MgBiO3 (R3) by PBEsol => lowest optical-branch frequency at the BZ center (negative for an imaginary mode) 101.1 1/cm, orientationally averaged electronic relative permittivity ε_r,∞ 5.855, isotropically averaged refractive index n(λ → ∞) 2.420
BaRhGa4 (Pmma) by r2SCAN => Ba 5d partial density of states at the Fermi level per eV per Ba atom 0.34, Rh 4d partial density of states at the Fermi level per eV per Rh atom 0.37, Ga 4s partial density of states at the Fermi level per eV per Ga atom 0.044, Ga 4p partial density of states at the Fermi level per eV per Ga atom 0.28
ZnFeF4 (Cmmm) by r2SCAN+U => C11 198 GPa, C12 34.3 GPa, C13 109 GPa, C22 212 GPa, C23 85.2 GPa, C33 184 GPa
SnVS2 (R-3m) by r2SCAN => formation energy per atom -0.82 eV/atom
BaTiN2 (P4/nmm), at 600 K by r2SCAN => 50% thermal conductivity accumulation frequency 72 1/cm, 90% thermal conductivity accumulation frequency 454 1/cm
Pm-3m RuAl(100) on Fm-3m Rh(100) by r2SCAN+rVV10 => ideal work of separation 4.97 J/m^2, shortest interfacial contact distance 2.42 Å, contact potential -0.558 eV
Tl3Mn2USe6 (C2/m) by r2SCAN+rVV10 => effective density of states at the valence band edge at 300 K 2.6e+19 cm⁻³, separation of the two highest valence bands in the VBM spin channel 0.14 eV, energy distance to the opposite-spin VBM 0.22 eV
Tm5S7 (C2/m) by r2SCAN => D(E_F) 0.11 per eV per atom
scheelite-type CaZnF4, at T = 300 K by r2SCAN => median mean free path of heat-carrying phonons 3.7 nm, median group velocity v_g of the heat carriers 2.5 km s⁻¹, median relaxation time τ of the heat carriers 1.3 ps
HfRuCoAl (F-43m), keeping the HfRuIrAl lattice by PBEsol => net spin moment 0.00 μB per atom
Ba2IrZnN (P4/mmm) by PBEsol => lowest optical-branch frequency at the BZ center (negative for an imaginary mode) 25.84 1/cm
AgRu(SO4)2 (C2/m) by r2SCAN => distance to the convex hull 0.0 meV/atom, cohesive energy of the solid 4.31 eV/atom, mass per unit volume 4.37 g/cm3